First-principles data

Sr<sub>2</sub>NiCu<sub>3</sub>As<sub>4</sub> in #115 by r2SCAN meta-GGA → shortest Cu–As bond length 2.47 Å, shortest Ni–As bond length 2.48 Å, shortest Sr–Ni bond length 3.24 Å
VNi8 in I4/mmm by r2SCAN meta-GGA → first-neighbor distance r(Ni–Ni) 2.45 Å, shortest V–Ni bond length 2.46 Å
Mn<sub>6</sub>Si<sub>5</sub> in #72 by r2SCAN meta-GGA → shortest Mn–Si bond length 2.35 Å, first-neighbor distance r(Si–Si) 2.41 Å
BaMoF<sub>5</sub> in #15 by r2SCAN+U → shortest Mo–F bond length 2.03 Å, shortest Ba–F bond length 2.53 Å
PdSbSe<sub>4</sub> in #12 by r2SCAN+rVV10 → shortest Pd–Se bond length 2.52 Å, shortest Sb–Se bond length 2.72 Å
TiNiZn<sub>2</sub> in #139 by r2SCAN meta-GGA → shortest Ti–Ni bond length 2.49 Å, shortest Ni–Zn bond length 2.55 Å, first-neighbor distance r(Zn–Zn) 2.64 Å
SrCaPCl in P3m1 by r2SCAN+rVV10 → shortest Ca–Cl bond length 2.75 Å, shortest Ca–P bond length 2.81 Å, shortest Sr–P bond length 3.05 Å
pentlandite-type Co<sub>8</sub>RhS<sub>8</sub> by r2SCAN meta-GGA → shortest Co–S bond length 2.11 Å, shortest Rh–S bond length 2.40 Å
BaMg<sub>2</sub>In<sub>3</sub> in #63 by r2SCAN meta-GGA → shortest Mg–In bond length 2.90 Å, first-neighbor distance r(In–In) 3.02 Å, shortest Ba–In bond length 3.63 Å
SrCu10In in Pmmm by r2SCAN meta-GGA → first-neighbor distance r(Cu–Cu) 2.43 Å, shortest Cu–In bond length 2.69 Å, shortest Sr–Cu bond length 2.99 Å
Sn<sub>4</sub>SbTeSe<sub>2</sub> in #10 by r2SCAN+rVV10 → shortest Sn–Se bond length 2.98 Å, shortest Sn–Sb bond length 3.05 Å, shortest Sn–Te bond length 3.10 Å
K4SnSe4 in Pnma by r2SCAN+rVV10 → shortest Sn–Se bond length 2.51 Å, shortest K–Se bond length 3.22 Å
Sr2Ni4InGe3 in P-4m2 by r2SCAN meta-GGA → shortest Ni–Ge bond length 2.41 Å, shortest Ni–In bond length 2.55 Å, shortest Sr–Ni bond length 3.20 Å
PtAsSe in #198 by r2SCAN meta-GGA → shortest As–Se bond length 2.47 Å, shortest Pt–As bond length 2.51 Å
LaCoSiN in #129 by r2SCAN meta-GGA → shortest Si–N bond length 1.78 Å, shortest Co–Si bond length 2.25 Å, shortest La–N bond length 2.50 Å
CuSO<sub>4</sub>·3H<sub>2</sub>O in #9 by r2SCAN+rVV10 → shortest H–O bond length 0.98 Å, shortest S–O bond length 1.47 Å, shortest Cu–O bond length 1.94 Å
LaAu2GaAl in P4/nmm by r2SCAN meta-GGA → shortest Au–Ga bond length 2.55 Å, shortest Au–Al bond length 2.59 Å, shortest La–Ga bond length 3.35 Å
Cs<sub>2</sub>GeSiTe<sub>4</sub> in #70 by r2SCAN+rVV10 → shortest Si–Te bond length 2.53 Å, shortest Ge–Te bond length 2.83 Å, shortest Cs–Te bond length 3.87 Å
Na3Tl2RuO6 in C2/m by r2SCAN meta-GGA → shortest Ru–O bond length 2.00 Å, shortest Na–O bond length 2.35 Å, shortest Tl–O bond length 2.37 Å
BaZrBi2 in R-3m by r2SCAN+rVV10 → shortest Zr–Bi bond length 3.04 Å, shortest Ba–Bi bond length 3.48 Å
Sc<sub>2</sub>PdSi in #11 by r2SCAN meta-GGA → shortest Pd–Si bond length 2.61 Å, shortest Sc–Pd bond length 2.77 Å, shortest Sc–Si bond length 2.79 Å
La6RuI10 in P-1 by r2SCAN+rVV10 → shortest La–Ru bond length 2.62 Å, shortest La–I bond length 3.17 Å
ZrCoRhGa in #216 by r2SCAN meta-GGA → shortest Co–Ga bond length 2.68 Å, shortest Zr–Co bond length 2.68 Å, shortest Zr–Rh bond length 2.68 Å
Cs6Po2O in P-3m1 by r2SCAN+rVV10 → shortest Cs–O bond length 2.85 Å, shortest Cs–Po bond length 3.95 Å
Sm<sub>3</sub>IrO<sub>7</sub> in #6 by r2SCAN meta-GGA → shortest Ir–O bond length 1.90 Å, shortest Sm–O bond length 2.26 Å
ZrNbRu2Si2 in Pm by r2SCAN meta-GGA → shortest Ru–Si bond length 2.41 Å, shortest Nb–Si bond length 2.66 Å, shortest Zr–Si bond length 2.73 Å
Ra<sub>2</sub>YCu<sub>2</sub>CoO<sub>7</sub> in #47 by r2SCAN+U → shortest Co–O bond length 1.79 Å, shortest Cu–O bond length 1.95 Å, shortest Y–O bond length 2.40 Å, shortest Ra–O bond length 2.79 Å
Rb3NaSc2Cl9 in P-3m1 by r2SCAN+rVV10 → shortest Sc–Cl bond length 2.48 Å, shortest Na–Cl bond length 2.66 Å, shortest Rb–Cl bond length 3.57 Å
V<sub>3</sub>SI<sub>7</sub> in #8 by r2SCAN+U+rVV10 → shortest V–S bond length 2.36 Å, shortest V–I bond length 2.75 Å
Sr<sub>2</sub>TiPt<sub>4</sub>Ga<sub>3</sub> in #115 by r2SCAN meta-GGA → shortest Pt–Ga bond length 2.55 Å, shortest Ti–Pt bond length 2.60 Å, shortest Sr–Ga bond length 3.23 Å
SrCaSn2As2 in P4mm by r2SCAN+rVV10 → shortest Sn–As bond length 2.54 Å, shortest Ca–As bond length 3.00 Å, shortest Sr–As bond length 3.07 Å
Ti<sub>4</sub>Ir<sub>5</sub>Al in #123 by r2SCAN meta-GGA → shortest Ir–Al bond length 2.66 Å, shortest Ti–Ir bond length 2.67 Å